First-principles data

ordered Cs0.5Li0.5Te (I-42d) / r2SCAN+rVV10 / cohesive energy: 2.80 eV/atom / density: 4.06 g/cm³ / formation energy with spin-orbit coupling: -0.942 eV/atom
NpS4Sr2 (Pbam) / r2SCAN+rVV10 / cohesive energy: 5.22 eV/atom / density: 4.85 g/cm³ / formation energy with spin-orbit coupling: -2.226 eV/atom
Ba4YbRu3O12 (Cm) / r2SCAN / cohesive energy: 5.51 eV/atom / density: 7.02 g/cm³ / formation energy with spin-orbit coupling: -2.359 eV/atom
Co2GaIr (F-43m) / r2SCAN / cohesive energy: 5.00 eV/atom / density: 12.56 g/cm³ / formation energy with spin-orbit coupling: -0.143 eV/atom
BaK2NpSe4 (P2/m) / r2SCAN+rVV10 / cohesive energy: 4.25 eV/atom / density: 4.92 g/cm³ / formation energy with spin-orbit coupling: -1.784 eV/atom
CsInUTe3 (P21/m) / r2SCAN+rVV10 / cohesive energy: 3.80 eV/atom / density: 6.12 g/cm³ / formation energy with spin-orbit coupling: -0.964 eV/atom
AuI5 (C2/c) / r2SCAN+rVV10 / cohesive energy: 1.87 eV/atom / density: 5.91 g/cm³ / formation energy with spin-orbit coupling: -0.025 eV/atom
Na4NpSe5 (I4/m) / r2SCAN+rVV10 / cohesive energy: 3.53 eV/atom / density: 4.88 g/cm³ / formation energy with spin-orbit coupling: -1.245 eV/atom
carbon dioxide (P4_2/mnm) / AFQMC / cohesive energy: 5.694 eV/atom
Al4CO4 (I-4) / AFQMC / cohesive energy: 6.132 eV/atom
Ba4NBr3 (Pmn21) / r2SCAN+rVV10 / cohesive energy: 3.93 eV/atom / density: 4.26 g/cm³
Rb2CdNp3S8 (Cm) / r2SCAN+rVV10 / cohesive energy: 4.60 eV/atom / density: 4.70 g/cm³ / formation energy with spin-orbit coupling: -1.589 eV/atom
Ba4I4Pt (C2/m) / r2SCAN+rVV10 / cohesive energy: 3.92 eV/atom / density: 5.20 g/cm³ / formation energy with spin-orbit coupling: -1.587 eV/atom